Simulation summary

According to r2SCAN+SOC, hole carriers in orthorhombic MgCd2Se3 (Imm2) has a thermoelectric power at 900 K and a carrier density of 1e+18 cm⁻³ of 712 uV/K, a thermoelectric power at 900 K and a carrier density of 1e+19 cm⁻³ of 515 uV/K, a thermoelectric power at 900 K and a carrier density of 1e+20 cm⁻³ of 320 uV/K and a thermoelectric power at 900 K and a carrier density of 1e+21 cm⁻³ of 150 uV/K.
According to PET-MAD-S 1.6 (machine-learned potential), trigonal ordered K0.5Li0.5BeAs (P-3m1) has a lowest zone-center optical phonon frequency (negative if imaginary) of 74.55 1/cm, an orientation-averaged phonon thermal conductivity at 300 K of 7.670 W/(m·K), a κL (⊥ c, 300 K) of 10.17 W/(m·K), a c-axis κ_lat at 300 K of 2.675 W/(m·K) and a κl,avg (300 K, no isotope scattering) of 7.738 W/(m·K).
According to DFT (PBEsol), orthorhombic Sc2S2Te (Immm) (+3% biaxial strain in the (100) plane) (remark: doubtful) has a static dielectric constant ε0 of 23.5.
According to GW (G0W0@HSE06), Sc2Te3 (Fddd) has a theoretical Eg of 1.06 eV.
At the DFT (r2SCAN) level, tetragonal YRuSn3 (I4mm) shows a bare plasma frequency ωpl of 3.64 eV, a √⟨v_F²⟩ of 5.83 ×10⁵ m/s, a bulk resistivity × electron mean free path of 22.2 ×10⁻¹⁶ Ω m², a plasma frequency along the direction where it is lowest of 3.13 eV, a largest intraband plasma frequency of 4.49 eV and a product of resistivity and electron mean free path along the most favourable axis of 14.8 ×10⁻¹⁶ Ω m².
At the r2SCAN+rVV10 level, rhombohedral Li2SnBr6 (R-3) shows a shortest Sn–Br distance of 2.63 Å and a shortest Li–Br distance of 2.71 Å.
At the DFT (r2SCAN) level, AgCu4 (I4/m) (remark: without LO-TO splitting) shows a highest Γ-point phonon frequency of 213 1/cm.
According to HSE06+SOC, electron carriers in Ni2In-type SrF2 has a maximum S²σ/τ at 300 K of 3.1 ×10¹⁰ W/(m K² s), a maximum S²σ/τ at 600 K of 8.8 ×10¹⁰ W/(m K² s) and a maximum S²σ/τ at 900 K of 16 ×10¹⁰ W/(m K² s).
At the DFT (r2SCAN) level, the Mössbauer signal from 193Ir nuclei in tetragonal RuIr6Zn (P4/mmm) shows a mean IS (vs. metallic Ir) of 0.20 mm/s.
According to r2SCAN+rVV10, Li(XeF2)3(AsF6) (P21) has a bulk modulus B of 14 GPa.
According to r2SCAN+SOC, hole carriers in monoclinic La2Ti2O5Se2 (C2/m) (remark: The undoped crystal's own electrons and holes change the coefficient by 10 μV/K or more up to 10¹⁸ per cm³ at 900 K, and the second set's often at heavier doping and lower temperature too. Those values hang on the gap, and on giving electrons and holes the same relaxation time. r2SCAN usually makes a gap too narrow. HSE06 gives these bands a gap of 1.50 eV) has a thermoelectric power at 900 K and a carrier density of 1e+18 cm⁻³ of 319 uV/K, a thermoelectric power at 900 K and a carrier density of 1e+19 cm⁻³ of 394 uV/K, a thermoelectric power at 900 K and a carrier density of 1e+20 cm⁻³ of 213 uV/K and a thermoelectric power at 900 K and a carrier density of 1e+21 cm⁻³ of 97 uV/K.
According to DFT (r2SCAN), tetragonal YRu2As2 (I4/mmm) has an average volume of yttrium atoms by Bader partitioning of 15.6 Å³, an average volume of ruthenium atoms by Bader partitioning of 17.9 Å³ and an average volume of arsenic atoms by Bader partitioning of 18.0 Å³.